Simulation summary

When Y3N (P3m1) is calculated with DFT (r2SCAN) (remark: the magnetic order is undecided), the net magnetic moment μ is 0.00 μ_B/atom.
When Ba2LuCuO4 (P4/mmm) is calculated with DFT (r2SCAN), the net magnetic moment μ is 0.00 μ_B/atom.
We ran r²SCAN+rVV10 on K2UZr2S6 (C2/m) and found that its net magnetic moment μ is 0.00 μ_B/atom.
We ran LDA (VWN) on Ta2V2WFe (P4mm) and found that its net magnetic moment μ is 0.04 μ_B/atom.
When ZrMnPt2 (I-4m2) is calculated with DFT (r2SCAN), the net magnetic moment μ is 0.96 μ_B/atom.
When TlMgFeCl5 (C2/c) is calculated with r²SCAN+U+rVV10, the net magnetic moment μ is 0.00 μ_B/atom.
When NaTlPuCl6 (P-31c) is calculated with r²SCAN+rVV10, the net magnetic moment μ is 0.44 μ_B/atom.
We ran DFT (r2SCAN) on Li8TlPb2BiO12 (P2) and found that its net magnetic moment μ is 0.00 μ_B/atom.
We ran DFT (r2SCAN) on Ti5NbMn4 (P4/mmm) and found that its net magnetic moment μ is 0.00 μ_B/atom.
When BaPdIn2Sn (I4mm) is calculated with DFT (r2SCAN), the net magnetic moment μ is 0.00 μ_B/atom.
When MnGa (P2_13) is calculated with MS1, the net magnetic moment μ is 1.58 μ_B/atom.
We ran DFT (r2SCAN) on FeCd2 (Cmcm) (with the lattice vectors of FeZn2) and found that its net magnetic moment μ is 0.80 μ_B/atom.
When KScO2 (R-3m) is calculated with DFT (PBEsol), the net magnetic moment μ is 0.00 μ_B/atom.
When Mg2Al2Se5 (P-3m1) is calculated with r²SCAN+rVV10, the net magnetic moment μ is 0.00 μ_B/atom.
When U2O2Se (P-3m1) is calculated with DFT (r2SCAN), the net magnetic moment μ is 0.00 μ_B/atom.
We ran DFT (r2SCAN) on VFe2 (Immm) (remark: doubtful) and found that its net magnetic moment μ is 1.13 μ_B/atom.